Computed values

[r²SCAN] defect stannite ZnGa2S4: atomic volume = 20.8 Å³ per atom
[r2SCAN+rVV10] RhO(OH) in #19: ΔHf = -1.06 eV/atom
[vdW-DF-cx] HfZrS4 in #10, 2D sheet, 1 monolayer (remark: doubtful: it includes the strain energy of another functional's geometry): ΔHf = -1.73 eV/atom
[Stillinger-Weber (force field)] zinc-blende ZnSe in #216, biaxial ε∥ = +2%, (111) plane: lowest optical phonon frequency at Γ (imaginary shown as negative) = 328.7 cm^-1
[r2SCAN+rVV10] V2O5 in #9: density ρ = 3.37 g/cc, E_hull (compound itself excluded from the hull) = 8 meV per atom, cohesion energy = 5.93 eV/atom [experimental value: V2O5 (orthorhombic, Pmmn): density = 3.36 g/cm³, cohesive energy = 3802 kJ/mol (atomization energy at 0 K)]
[PBEsol] Ag2CuSn in #119: atomic volume = 16.8 Å³ per atom
[r²SCAN] BaMg3Se4 in #164: calculated VBM–CBM gap = 1.57 eV
[the Bethe-Salpeter equation (on r2SCAN's bands)] SnGeOF2 in #12: total oscillator strength per unit volume of the lowest-energy bright exciton = 2.57 per nm³, exciton singlet–triplet splitting = 612.9 meV, oscillator strength of the first bright exciton along its strongest polarization direction = 7.7 per nm³, S1 exciton binding energy (BSE) = 0.645 eV, E(first bright exciton) − E(S1) = 77 meV, energy spacing from the lowest singlet exciton (S1) to the first nondark one = 77 meV
[r²SCAN] TaTcSb in #216: calculated VBM–CBM gap = 0.00 eV
[r2SCAN+rVV10] Sn2SiS4 in #15: density ρ = 3.59 g/cc, E_hull (compound itself excluded from the hull) = 52 meV per atom, cohesion energy = 4.01 eV/atom [experimental value: Sn2SiS4 (monoclinic, P21/c): density = 3.869 g/cm³ (X-ray density)]
[PBEsol] calcite CaCO3 in #167: lowest optical phonon frequency at Γ (imaginary shown as negative) = 98.33 cm^-1, direction-averaged lattice contribution to the thermal conductivity at 300 K = 3.051 W/m·K, in-plane (⊥ c) lattice thermal conductivity at 300 K = 3.047 W/m·K, lattice thermal conductivity κL along c at 300 K = 3.059 W/m·K, average κL at 300 K (isotopically pure) = 3.059 W/m·K [experimental value: thermal conductivity = 4.5 W/(m K) (calcite, ceramic, 298 K), thermal conductivity = 4.5 W/(m K) (calcite, in the basal plane, 300 K), thermal conductivity = 0.055 W/(cm K) (single crystal, along c, at 273 or 293 K)]
[PBEsol+DMFT at 600 K with J = 0.4 eV and a fixed double counting, paramagnetic] Co3FeSe8 in #148, j: 0.4, double counting: fixed, kelvin: 600: DMFT gap in the paramagnetic phase = 0.0 eV, m*/m_band (DMFT) = 1.7, Sommerfeld parameter γ per f.u. in dynamical mean-field theory (DMFT) = 48.8 mJ/(mol K²), maximum persistent local magnetic moment along one axis in the paramagnetic state (DMFT) = 0.5 μB, maximum DMFT instantaneous local moment √⟨m_z²⟩ = 1.43 μB